DFT results

- hexagonal Ni2Cu3Ag3 intermetallic (#187): DFT (PBE) cell volume (Z = 1) 118.7 Å³
- cubic Sc3MgIr4 intermetallic (#229): DFT (r2SCAN) cell volume (Z = 2) 256.5 Å³, volume per atom 16.03 Å³
- tetragonal barium titanium sulfide BaTiS3 (#99): AM05 cell volume 109.1 Å³, number of formula units Z 1
- Hf2Ir3Pt3B2 (P4mm): DFT (PBE) cell volume (10 atoms) 150.4 Å³
- monoclinic tantalum platinum selenide TaPtSe4 (#10): rVV10 cell volume 141.0 Å³, number of atoms in the cell 6
- monoclinic sodium thallium oxide NaTlO (#12): DFT (r2SCAN) cell volume 226.8 Å³, number of formula units Z 4
- rhombohedral NiAg6 intermetallic (#166): DFT (PBEsol) cell volume (hexagonal axes, Z = 3) 332.2 Å³
- orthorhombic strontium zinc indium germanide SrZnInGe2 (#44): DFT (r2SCAN) cell volume 230.1 Å³, number of atoms in the cell 10, volume per atom 23.01 Å³
- MgCdSn2Bi4 (I-4): DFT (r2SCAN) cell volume (16 atoms) 607.8 Å³, volume per atom 37.99 Å³
- cubic silver sulfide Ag8S (#216): GFN1-xTB (tight binding) cell volume (36 atoms) 757.6 Å³
- rhombohedral PbCoC2O6 (#166): DFT (r2SCAN) cell volume (hexagonal axes) 348.7 Å³, number of formula units Z 3, volume per atom 11.62 Å³
- Sb2AsS2 (C2/m): DFT (PBEsol) cell volume 464.7 Å³, number of formula units Z 4